When CuSc2B4O10 (space group P2_1/c, no. 14) is calculated with DFT-r2SCAN, the cV(298 K) is 0.679 J/(g K).
When vlodavetsite (Ca2Al(SO4)2ClF2·4H2O) is calculated with DFT-r2SCAN, the cV(298 K) is 0.911 J/(g K).
When Ca2LaTaN4 (space group Pmn2_1, no. 31) is calculated with DFT-r2SCAN, the cV(298 K) is 0.346 J/(g K).
When KGd(SO4)2·H2O (space group P2_1/c, no. 14) is calculated with DFT-r2SCAN, the cV(298 K) is 0.583 J/(g K).
When zinc silicate phase III is calculated with DFT-r2SCAN, the cV(298 K) is 0.549 J/(g K).
We ran DFT-r2SCAN on CaAlSiO4(OH) (space group P212121) and found that its cV(298 K) is 0.765 J/(g K).
We ran DFT-r2SCAN on ZnZrNb2O8 (space group P2, no. 3) and found that its cV(298 K) is 0.484 J/(g K).
When MnSn2(BO3)2 (space group C2/m, no. 12) is calculated with r²SCAN+U+rVV10, the cV(298 K) is 0.460 J/(g K).
We ran DFT-r2SCAN on mcbirneyite (copper(II) orthovanadate) and found that its cV(298 K) is 0.573 J/(g K).
We ran r²SCAN+rVV10 on BaMgSbF (space group P4/nmm) and found that its cV(298 K) is 0.311 J/(g K).
We ran DFT-r2SCAN on cubic K2LiAlF6 (space group Fm-3m) and found that its cV(298 K) is 0.923 J/(g K).
When yttrium oxyorthogermanate (space group P2_1/c, no. 14) is calculated with DFT-r2SCAN, the cV(298 K) is 0.462 J/(g K).
We ran DFT-r2SCAN on MgHgS2 (space group I-42d, no. 122) and found that its cV(298 K) is 0.314 J/(g K).
When YPSe3S (space group P-1, no. 2) is calculated with r²SCAN+rVV10, the cV(298 K) is 0.348 J/(g K).
When Ag2CdSiSe4 (space group I-42m, no. 121) is calculated with r²SCAN+rVV10, the cV(298 K) is 0.279 J/(g K).
When potassium oxalate (space group Pbam, no. 55) is calculated with DFT-r2SCAN, the cV(298 K) is 0.815 J/(g K).
When BaMo(BO3)2 (space group P-1) is calculated with r²SCAN+U, the cV(298 K) is 0.463 J/(g K).
When Na2UTe2O10 (space group C2/m, no. 12) is calculated with DFT-r2SCAN, the cV(298 K) is 0.408 J/(g K).
When CaAl2Sb2O7 (space group R32, no. 155) is calculated with DFT-r2SCAN, the cV(298 K) is 0.487 J/(g K).
When Ca3AsBr3 (space group Pm-3m, no. 221) is calculated with r²SCAN+rVV10, the cV(298 K) is 0.385 J/(g K).
We ran DFT-r2SCAN on BaSrZn2O2Se2 (space group P3m1, no. 156) and found that its cV(298 K) is 0.333 J/(g K).
When Dy3CuSnSe7 (space group P6_3, no. 173) is calculated with DFT-r2SCAN, the cV(298 K) is 0.235 J/(g K).
When BaLaCuS3 (space group Pnma, no. 62) is calculated with r²SCAN+rVV10, the cV(298 K) is 0.323 J/(g K).
When La3LuBeS7 (space group P6_3, no. 173) is calculated with DFT-r2SCAN, the cV(298 K) is 0.329 J/(g K).